First-principles data

Formula & Symmetry & System & Functional & Remark & Result \\
\hline
Fe$_{5}$Ni$_{6}$Zn & Immm & - & DFT (r2SCAN) & - & K$_{0}$ 187 GPa \\
alpha-Sr3(PO4)2 & R-3m & F on O's site, site 6c at 0 0 0.33 & DD-RSH-CAM & further charges may be stable & ε(-/+) − E$_{v}$ 6.62 eV; E$_{c}$ − ε(-/+) 2.96 eV \\